Calculated properties

DFT-r2SCAN predicts that TbVO4 in I41/amd has an electronic permittivity of 3.98, an ionic permittivity of 6.90, a refractive index of 2.00, a birefringence of 0.193, a reflectance below the gap of 0.110 and an electronic polarisability of 9.59 Å³ per formula unit.
r2SCAN and r2SCAN+rVV10 predicts that Ba2SrB2S6 in C2/m, #12 has an electronic permittivity of 4.45, an ionic permittivity of 7.53, a refractive index of 2.11, a birefringence of 0.268, a reflectance below the gap of 0.127 and an electronic polarisability of 34.9 Å³ per formula unit.
DFT-HSE06 predicts that Ni2MnSnO6 in R3, #146 has an electronic permittivity of 5.66, a refractive index of 2.38, a birefringence of 0.017, a reflectance below the gap of 0.167 and an electronic polarisability of 14.8 Å³ per formula unit.
DFT-HSE06 gives Ag2HgO2 in P4_32_12, #96 an electronic permittivity of 5.54, a lowest optical vibration at Γ of 30 cm⁻¹ and a highest vibration at Γ, with the longitudinal shift of 665 cm⁻¹.
DFT-HSE06 gives MgMn2F6 in P4_2/mnm, #136 an electronic permittivity of 2.16, a refractive index of 1.47, a birefringence of 0.025, a reflectance below the gap of 0.036 and an electronic polarisability of 7.40 Å³ per formula unit.
DFT-r2SCAN gives La2As4O9 in P-1, #2 an electronic permittivity of 3.71, a refractive index of 1.93, a birefringence of 0.066, a reflectance below the gap of 0.100, an electronic polarisability of 28.1 Å³ per formula unit and a highest polar longitudinal frequency of 832 cm-1.
DFT-HSE06 gives Y2HfO5 in C2/c, #15 an electronic permittivity of 3.72, a refractive index of 1.93, a birefringence of 0.070, a reflectance below the gap of 0.100 and an electronic polarisability of 12.8 Å³ per formula unit.
BLYP predicts that LiMgVO4 in Cmcm, #63 has an electronic permittivity of 3.51.
DFT-HSE06 gives K2PtC2 in P-3m1 an electronic permittivity of 5.50, a refractive index of 2.34, a birefringence of 1.420, a reflectance below the gap of 0.162 and an electronic polarisability of 17.0 Å³ per formula unit.
PBE+D3 predicts that Ca2Ta2O7 in C2, #5 has an electronic permittivity of 4.66.
DFT-HSE06 gives LiLa4AuO8 in Cmmm, #65 an electronic permittivity of 4.22, a refractive index of 2.05, a birefringence of 0.123, a reflectance below the gap of 0.119 and an electronic polarisability of 25.5 Å³ per formula unit.
DFT-r2SCAN predicts that Cu2MgSiSe2S2 in Fmm2, #42 has an electronic permittivity of 6.59, an ionic permittivity of 2.20, a refractive index of 2.57, a birefringence of 0.135, a reflectance below the gap of 0.193 and an electronic polarisability of 25.1 Å³ per formula unit.
DFT-r2SCAN predicts that AgBi2Se3F in P21/m has an electronic permittivity of 14.1, a refractive index of 3.75, a birefringence of 0.837, a reflectance below the gap of 0.335, an electronic polarisability of 33.6 Å³ per formula unit and a highest polar longitudinal frequency of 260 cm-1.
DFT-PBEsol gives Ba(O2)5 in P4/mcc, #124 an electronic permittivity of 5.49, an ionic permittivity of 7.37, a refractive index of 2.34, a birefringence of 0.329, a reflectance below the gap of 0.161 and an electronic polarisability of 23.3 Å³ per formula unit.
DFT-r2SCAN predicts that KAgO in I4/mmm, #139 has an electronic permittivity of 3.65, an ionic permittivity of 2.22, a refractive index of 1.91, a birefringence of 0.228, a reflectance below the gap of 0.098 and an electronic polarisability of 7.38 Å³ per formula unit.
r2SCAN+U and HSE06 gives Mg14CoMnO16 in P4/mmm, #123 an electronic permittivity of 3.18, an ionic permittivity of 7.33, a refractive index of 1.78, a birefringence of 0.015, a reflectance below the gap of 0.079 and an electronic polarisability of 30.4 Å³ per formula unit.